r2SCAN gives NdMg4Ga2 (space group Cmmm) (remark: 4f moments left out) a total magnetic moment of 0.00 μB per formula unit.
r2SCAN predicts that V2ReRu (space group P4/mmm) has a total magnetic moment of 0.6 μB per formula unit.
r2SCAN predicts that TlOCN (space group Ima2) has a total magnetic moment of 0.00 μB per formula unit.
r2SCAN predicts that α-BaCu2S2 has a total magnetic moment of 0.00 μB per formula unit.
r2SCAN gives Au4In3Sn5 (space group P21) a total magnetic moment of 0.00 μB per formula unit.
r2SCAN predicts that SrNbF6 (space group Fm-3m) (remark: the magnetic order is undecided) has a total magnetic moment of 0.00 μB per formula unit.
LDA gives Ti4NbCu3 (space group P4/mmm) (remark: another spin order may be lower) a total magnetic moment of 1.42 μB per formula unit.
r2SCAN predicts that Cs3AgTe2 (space group R-3c) has a total magnetic moment of 0.00 μB per formula unit.
TM gives PuAl (space group P4/mmm) (remark: another spin order may be lower) a total magnetic moment of 5.34 μB per formula unit.
HSE06 gives C40 NbSi2 a total magnetic moment of 0.25 μB per formula unit.
r2SCAN gives CuSiTe2 (space group P3m1) a total magnetic moment of 0.00 μB per formula unit.
r2SCAN predicts that Fe3Pt8Al (space group C2/m) has a total magnetic moment of 11.96 μB per formula unit.
r2SCAN gives SrRhIrO6 (space group P312) a total magnetic moment of 0.00 μB per formula unit.
r2SCAN gives C14 HfAl2 a total magnetic moment of 0.00 μB per formula unit.
HSE06+D3 predicts that SeOBr2 (space group P-1) has a total magnetic moment of 0.00 μB per formula unit.
PBEsol predicts that MgNd (space group P4/mmm) has a total magnetic moment of 0.00 μB per formula unit.